LiAgCu (space group P3m1) | LDA | cell volume (Z = 1): 40.48 Å³
RuNiAl2 (space group P4/mmm) | PET-OMat-S (machine-learned potential) | cell volume (4 atoms): 51.46 Å³
Ge2Sn4S4TeSe (space group Cm) | PET-MAD-S 1.6 (machine-learned potential) | cell volume (48 atoms): 1257 Å³ | volume per atom: 26.18 Å³
LaSb2O4Br (space group P4/mmm) | r²SCAN | cell volume (Z = 1): 138.6 Å³ | volume per atom: 17.32 Å³
Ti6GaSn (space group Pmm2) | PBEsol | cell volume (Z = 1): 132.8 Å³
Ta3Mo3Co7 (space group R3m) | MACE-MPA-0 (machine-learned potential) | cell volume (hexagonal axes): 509.5 Å³ | number of formula units Z: 3 | volume per atom: 13.06 Å³
Y3Ir2NiAl3 (space group P-62m) | r²SCAN | cell volume (Z = 1): 167.3 Å³
K3InCl6 (space group Fm-3m) | LDA | cell volume: 1154 Å³ | number of formula units Z: 4
Be3Fe4Si3O12Se (space group P2) | r2SCAN+U | cell volume: 564.4 Å³ | number of atoms in the cell: 46
CuV6O15 (space group P1) | r2SCAN+U | cell volume: 531.5 Å³ | number of formula units Z: 2 | volume per atom: 12.08 Å³
Ni2Al2O5 (space group Pmma) | r2SCAN+U | cell volume (72 atoms): 668.2 Å³
BaPt2Ga4 (space group Immm) | r²SCAN | cell volume: 269.4 Å³ | number of atoms in the cell: 14
antifluorite dimagnesium germanide (space group Fm-3m) | MACE-MPA-0 (machine-learned potential) | cell volume (12 atoms): 260.5 Å³
Cr4FeRu3N2 (space group I4/mmm) | PBEsol | cell volume (Z = 2): 216.2 Å³
MgGeZn2O4 (space group Pm) | MACE-MPA-0 (machine-learned potential) | cell volume (Z = 1): 109.5 Å³ | volume per atom: 13.69 Å³
ScPb2TaO6 (space group Pmm2) | SevenNet-0 (machine-learned potential) | cell volume: 142.1 Å³ | number of formula units Z: 1 | volume per atom: 14.21 Å³
Pb2SnTiO6 (space group P4mm) | MACE-MPA-0 (machine-learned potential) | cell volume (Z = 1): 135.7 Å³
ordered Si0.5Ge0.5 (space group Cm) | AM05 | cell volume (20 atoms): 434.8 Å³
Hf3Se4Te2 (space group P3m1) | optB88-vdW | cell volume: 245.3 Å³ | number of formula units Z: 1
K4Ca4AsP3 (space group P-1) | PBEsol | cell volume: 743.4 Å³ | number of atoms in the cell: 24 | volume per atom: 30.98 Å³
GdCuAl (space group P-62m) | r²SCAN | cell volume: 173.6 Å³ | number of atoms in the cell: 9 | volume per atom: 19.29 Å³
AgPt2S3 (space group P63mc) | r2SCAN+rVV10 | cell volume: 443.5 Å³ | number of atoms in the cell: 24 | volume per atom: 18.48 Å³
Co3NiGe4 (space group R3) | PET-OMat-S (machine-learned potential) | cell volume (hexagonal axes): 302.4 Å³ | number of atoms in the cell: 24 | volume per atom: 12.60 Å³
NaAsSeS (space group Cc) | r2SCAN+rVV10 | cell volume: 387.4 Å³ | number of formula units Z: 4
CsIr2P2 (space group I4/mmm) | r²SCAN | cell volume (Z = 2): 225.0 Å³
CaZn3W4O16 (space group P2) | PBEsol | cell volume: 273.4 Å³ | number of formula units Z: 1 | volume per atom: 11.39 Å³
YGa6AlN8 (space group P-42m) | r2SCAN+SOC | cell volume: 191.7 Å³ | number of formula units Z: 1 | volume per atom: 11.98 Å³
La3Si2 (space group P4/mbm) | SevenNet-l3i5 (machine-learned potential) | cell volume (Z = 2): 279.6 Å³
Y4P3Bi (space group Pm-3m) | LDA | cell volume: 187.7 Å³ | number of formula units Z: 1
ZnSnN2 (space group R-3m) | mBEEF | cell volume (hexagonal axes): 134.5 Å³ | number of formula units Z: 3
Zr2MoAg (space group P4/mmm) | LDA | cell volume: 72.86 Å³ | number of formula units Z: 1
Ca3ScPt4 (space group P4/mmm) | r²SCAN | cell volume: 160.2 Å³ | number of atoms in the cell: 8 | volume per atom: 20.03 Å³